ordered Cs0.5Rb0.5LiSe [No. 99] was studied in AM05, where its lowest zone-center optical phonon frequency (negative if imaginary) equals 58.16 cm^-1, its direction-averaged optical dielectric constant equals 4.263, its static refractive index n(0) averaged over directions equals 2.065 and its linear birefringence (e-ray index minus o-ray index) equals -0.071. TaVPd2Al2 [P-4m2] was studied in DFT (LDA), where its lowest zone-center optical phonon frequency (negative if imaginary) equals 134.4 cm^-1. Within Stillinger-Weber (force field), ordered Cd0.25Zn0.75S [No. 115] (on the lattice of CdZn3Se4) is found to have a lowest zone-center optical phonon frequency (negative if imaginary) of 89.78 cm^-1. Within PET-OMAD-S+D3(BJ) (machine-learned potential), silver tetrachloroaurate [No. 15] is found to have a lowest zone-center optical phonon frequency (negative if imaginary) of 28.87 cm^-1. Within DFT-PBEsol, ordered Mg0.25Hg0.125Zn0.625Se [No. 156] is found to have a lowest zone-center optical phonon frequency (negative if imaginary) of 16.01 cm^-1. Within DFT-PBEsol, Co6Zn3Si2Ge [Cmmm] (-2% biaxial strain in the (001) plane) is found to have a lowest zone-center optical phonon frequency (negative if imaginary) of 144.5 cm^-1. NiAgCuAl [No. 47] was studied in EAM (force field) (remark: doubtful: it relaxed to a cell whose proportions differ from the given one's by over 8%), where its lowest zone-center optical phonon frequency (negative if imaginary) equals 115.7 cm^-1. Within DFT-PBEsol, Fr2WOCl5 [No. 107] (at 2 GPa) is found to have a lowest zone-center optical phonon frequency (negative if imaginary) of 35.62 cm^-1. LaY2Co4Pb2 [No. 12] was studied in SevenNet-l3i5 (machine-learned potential), where its lowest zone-center optical phonon frequency (negative if imaginary) equals 53.24 cm^-1. TiVSi [P4/nmm] (+2% uniaxial strain along [100], other dimensions held) was studied in DFT-HSE06, where its lowest zone-center optical phonon frequency (negative if imaginary) equals 164.4 cm^-1. Within DFT-PBEsol, aluminium diboride [No. 191] (+1.2% uniaxial strain along [11-20]) is found to have a lowest zone-center optical phonon frequency (negative if imaginary) of 285.1 cm^-1. Pb2CGe [No. 160] was studied in PET-OMAD-S (machine-learned potential), where its lowest zone-center optical phonon frequency (negative if imaginary) equals 31.32 cm^-1. Within PET-OMat-S+D3(BJ) (machine-learned potential), InSiTe2S [No. 5] is found to have a lowest zone-center optical phonon frequency (negative if imaginary) of 31.46 cm^-1. Within PET-OMat-S (machine-learned potential), AgTi4 [No. 139] (+4.5% shear strain between [100] and [001]) is found to have a lowest zone-center optical phonon frequency (negative if imaginary) of 89.39 cm^-1. Sc2Ru2Al [No. 71] (+0.8% biaxial strain in the (001) plane) was studied in DFT-r2SCAN, where its lowest zone-center optical phonon frequency (negative if imaginary) equals 111.4 cm^-1. Al4PBiSb2 [No. 115] was studied in DFT (LDA), where its lowest zone-center optical phonon frequency (negative if imaginary) equals 42.87 cm^-1. Sc2CH2 [No. 164] (+1% biaxial strain in the (0001) plane, other dimensions held) was studied in PET-OMat-S (machine-learned potential), where its lowest zone-center optical phonon frequency (negative if imaginary) equals 193.3 cm^-1. Within DFT-HSE06, TaTi2InB [No. 123] is found to have a lowest zone-center optical phonon frequency (negative if imaginary) of 115.1 cm^-1. Within PET-OMat-S (machine-learned potential), Hf4NbVC6 [No. 12] is found to have a lowest zone-center optical phonon frequency (negative if imaginary) of 101.9 cm^-1. Within MACE-MPA-0 (machine-learned potential), Ba2Sr2P2O [No. 139] is found to have a lowest zone-center optical phonon frequency (negative if imaginary) of 55.20 cm^-1. Within DFT-PBEsol, CdSnPAs [No. 160] (remark: metallic, and in good metals electrons carry most of the heat; the lattice part leaves out scattering by electrons, so may be too high) is found to have a lowest zone-center optical phonon frequency (negative if imaginary) of 46.48 cm^-1, a Tr(κL)/3 at room temperature of 10.38 W/(m K), a phonon thermal conductivity perpendicular to the c-axis at room temperature of 12.00 W/(m K), a lattice thermal conductivity κL along c at room temperature of 7.132 W/(m K) and an average lattice thermal conductivity of the isotopically pure crystal at room temperature of 10.67 W/(m K). In7P3As4 [No. 160] was studied in DFT-r2SCAN, where its lowest zone-center optical phonon frequency (negative if imaginary) equals 27.26 cm^-1, its Tr(κL)/3 at room temperature equals 21.74 W/(m K), its phonon thermal conductivity perpendicular to the c-axis at room temperature equals 23.30 W/(m K) and its average lattice thermal conductivity of the isotopically pure crystal at room temperature equals 21.79 W/(m K). Mg2Pb3S3Se2 [No. 166] was studied in DFT-PBEsol, where its lowest zone-center optical phonon frequency (negative if imaginary) equals 36.69 cm^-1. CdGa2O4 [P-42m] was studied in r2SCAN+D4, where its lowest zone-center optical phonon frequency (negative if imaginary) equals 85.97 cm^-1, its direction-averaged optical dielectric constant equals 3.567, its static refractive index n(0) averaged over directions equals 1.889 and its linear birefringence (e-ray index minus o-ray index) equals -0.006.